Compound; Symmetry; Case; Method; Remark; Result
monoclinic Ba2BiSbO6; -; N_O, 8j, frac. coords. 0.03 0.27 0.3; HSE; -; "(+/0) level relative to the valence band maximum 0.21 eV; (+/0) level's depth below the conduction band minimum 2.60 eV; (0/-) level relative to the valence band maximum 0.57 eV; (0/-) level's depth below the conduction band minimum 2.24 eV"
HfZrO4; Pc; F on O's site next to a vacancy of O, an ordered alloy; HSE; -; "(0/3-) level relative to the valence band maximum 5.09 eV; (0/3-) level's depth below the conduction band minimum 0.50 eV"
monoclinic Bi2MgO4; C2/m; F_O, 4i Wyckoff site with reduced coordinates (0.38, 0, 0.55); HSE; further charges may be stable; "(+/-) level relative to the valence band maximum 3.11 eV; (+/-) level's depth below the conduction band minimum 0.12 eV"
rhombohedral YZnPO; R-3m; O_P; HSE; further charges may be stable; "(+/-) level relative to the valence band maximum 0.29 eV; (+/-) level's depth below the conduction band minimum 1.75 eV; (-/3-) level relative to the valence band maximum 1.89 eV; (-/3-) level's depth below the conduction band minimum 0.16 eV"
rock-salt PbS; -; Ta_i; r²SCAN+rVV10 with HSE06 band edges; further charges may be stable; "(2+/+) level relative to the valence band maximum 0.80 eV; (2+/+) level's depth below the conduction band minimum 0.00 eV; (+/0) level relative to the valence band maximum 0.80 eV; (+/0) level's depth below the conduction band minimum 0.00 eV"
triclinic GaPSeS3; P1; Se_i; HSE; further charges may be stable; "(2+/0) level relative to the valence band maximum 0.60 eV; (2+/0) level's depth below the conduction band minimum 2.53 eV; (0/2-) level relative to the valence band maximum 3.04 eV; (0/2-) level's depth below the conduction band minimum 0.10 eV"
monoclinic ZrO2; -; nearest-neighbor La_Zr–F_i pair; HSE; the host may rearrange around La_Zr–F_i(0); "(0/2-) level relative to the valence band maximum 1.98 eV; (0/2-) level's depth below the conduction band minimum 3.22 eV"
amorphous O63.64Zr18.18Al18.18; -; Ce_Zr, mean value for the sites sampled; HSE; "this method failed its lab check; a learned potential made the glass; the carrier often lies away from the defect"; "(+/0) level relative to the valence band maximum 0.77 eV; (+/0) level's depth below the conduction band minimum 4.50 eV"
orthorhombic SrAl2Se4; Cccm; Si_Al; HSE; further charges may be stable; "(+/-) level relative to the valence band maximum 2.87 eV; (+/-) level's depth below the conduction band minimum 1.23 eV; (-/3-) level relative to the valence band maximum 3.74 eV; (-/3-) level's depth below the conduction band minimum 0.36 eV"
orthorhombic CaSe2O5; Pbca; Y_Ca; HSE; further charges may be stable; "(+/0) level relative to the valence band maximum 3.34 eV; (+/0) level's depth below the conduction band minimum 1.56 eV; (0/-) level relative to the valence band maximum 3.61 eV; (0/-) level's depth below the conduction band minimum 1.29 eV; (-/3-) level relative to the valence band maximum 3.75 eV; (-/3-) level's depth below the conduction band minimum 1.15 eV"
CdZn3O4; Pmn21; Li on Cd's site; DD-RSH-CAM; further charges may be stable; "(0/-) level relative to the valence band maximum 1.15 eV; (0/-) level's depth below the conduction band minimum 1.96 eV"
monoclinic CaH2P2O7; C2/c; Cl_O, site (0.19, 0.17, 0.17), multiplicity 8, Wyckoff letter f; r²SCAN with HSE06 band edges; -; "(+/-) level relative to the valence band maximum 4.32 eV; (+/-) level's depth below the conduction band minimum 3.38 eV"